Calculated properties

| Formula | Space group | Method | Result |
|---|---|---|---|
| orthorhombic YbSmSe₃ | Cmcm | r²SCAN+rVV10 | states at Fermi level with spin-orbit coupling 0.49 per eV per atom |
| tetragonal Ir₄PuB₄ | P4₂/n | DFT (r2SCAN) | states at Fermi level with spin-orbit coupling 0.37 per eV per atom |
| rhombohedral PtIr₂NiLa₆ | R3 | DFT (r2SCAN) | states at Fermi level with spin-orbit coupling 0.73 per eV per atom; cohesive energy with spin-orbit coupling 5.20 eV/atom |
| tetragonal PaCe₄S₁₀ | I4/m | DFT (r2SCAN) | states at Fermi level with spin-orbit coupling 0.79 per eV per atom |
| MgHf | P4/nmm | DFT (r2SCAN) | states at Fermi level with spin-orbit coupling 0.38 per eV per atom; cohesive energy with spin-orbit coupling 3.87 eV/atom |
| orthorhombic ZnZrHfN | Cmcm | DFT (r2SCAN) | states at Fermi level with spin-orbit coupling 0.42 per eV per atom; cohesive energy with spin-orbit coupling 5.57 eV/atom |
| monoclinic AgHf₄Si₄ | C2/m | DFT (r2SCAN) | states at Fermi level with spin-orbit coupling 0.34 per eV per atom |
| rhombohedral SnGe₆Te₈ | R3̄ | r²SCAN+rVV10 | states at Fermi level with spin-orbit coupling 0.09 per eV per atom |
| hexagonal SnInIr₂Mg₄ | P6̄m2 | DFT (r2SCAN) | states at Fermi level with spin-orbit coupling 0.57 per eV per atom |
| Fe8Sn | I4/mmm | DFT (r2SCAN) | states at Fermi level with spin-orbit coupling 0.68 per eV per atom |
| Tl2CrV2Se6 | C2/m | DFT (r2SCAN) | states at Fermi level with spin-orbit coupling 0.27 per eV per atom |
| tetragonal Os₂TbLaP₂O₂ | P4mm | DFT (r2SCAN) | states at Fermi level with spin-orbit coupling 0.17 per eV per atom |